With r2SCAN with HSE06 band edges, we obtain for antisite Se on the Al sublattice in monoclinic Al2Ag2Se3S [C2] a unpaired electrons (charge +1) of 0.00, a unpaired electrons (charge 0) of 1, a unpaired electrons (charge -1) of 0.00, a unpaired electrons (charge -2) of 1 and a unpaired electrons (charge -3) of 0.00.
Calculations on orthorhombic Mg5BaSi2 [Immm] with r²SCAN yield a shear modulus of 37.4 GPa, a Young's modulus of 88.3 GPa, a Poisson ratio of 0.18, a density of 2.74 g/cm³, a hydrostatic bulk modulus of 45.9 GPa and a universal anisotropy index of 0.14.
Calculations on orthorhombic InCuBaSe3 [Cmcm] with r2SCAN+rVV10 yield a bulk over shear modulus of 2.26, a longitudinal sound speed of 3.65 km/s, a transverse sound speed of 1.93 km/s, a mean sound speed of 2.15 km/s, a Debye temperature of 221 K and a minimum lattice thermal conductivity of 0.49 W/(m K).
Calculations on a Cl substitutional on O in orthorhombic TiBaO3 [Amm2] (site multiplicity 4, Wyckoff letter e, coordinates 0.5 0.24 0.27) with r2SCAN with HSE06 band edges (remark: further charges may be stable; By its imaginary polar vibration the perfect crystal would distort at 0 K, and these numbers are for the undistorted form) yield a transition level above valence band (+1/0) of 3.44 eV.
Calculations on the (20-1) surface of Ba2Nb6O15(TeO3)2 [C2/m] (ending in half a plane of O over 3 O, from the bulk band edges) with r²SCAN yield a surface electron affinity of 4.5 eV.
Calculations on monoclinic GdNa3Br6 [P21/c] with r2SCAN+rVV10 yield an effective density of valence states at 300 K of 4.7e+19 per cm³, a distance to the next valence band of its spin of 0.05 eV and a distance to the valence top of the other spin of 0.11 eV.
With r2SCAN+rVV10 with HSE06 band edges, we obtain for a vertical Mo0.25W0.75Te2/ZrS2 heterostructure of monolayers (remark: unreliable, as it has next to no gap; this method failed a lab check: barrier for holes) a hole barrier from the lower sheet into the upper of -1.934 eV.
With HSE06, we obtain for orthorhombic TiRb2Sb2 [Ibam] a theoretical least direct gap of 0.69 eV, a theoretical band gap with spin-orbit coupling of 0.66 eV and a theoretical least direct gap with spin-orbit coupling of 0.68 eV.